orthorhombic MoZrTa2Si2 [Fmm2]
functional: HSE06
volume of the unit cell: 390.3 Å³
number of atoms in the cell: 24
volume per atom: 16.26 Å³

orthorhombic Cs2MgI2Br2 [Pnma]
functional: r2SCAN+rVV10
volume of the unit cell: 1204 Å³
number of atoms in the cell: 28

cubic Hf3Ni3As4 [I-43d]
functional: r2SCAN+rVV10
volume of the unit cell (Z = 4): 622.8 Å³

trigonal BiFeSbO6 [P312]
functional: r2SCAN+U
volume of the unit cell (Z = 1): 112.8 Å³

orthorhombic HfZr2N4 [Imma]
functional: PET-MAD-S 1.6 (machine-learned potential)
volume of the unit cell: 374.4 Å³
number of formula units Z: 4
volume per atom: 13.37 Å³

rhombohedral K3Ce3PuO8 [R-3m]
functional: r2SCAN+U
volume of the unit cell (hexagonal axes, 45 atoms): 855.5 Å³
volume per atom: 19.01 Å³

orthorhombic HfTa3C4 [Cmmm]
functional: r²SCAN
volume of the unit cell: 182.4 Å³
number of atoms in the cell: 16
volume per atom: 11.40 Å³

tetragonal Ti2Pt2SnSi [P-4m2]
functional: r²SCAN
volume of the unit cell: 109.8 Å³
number of atoms in the cell: 6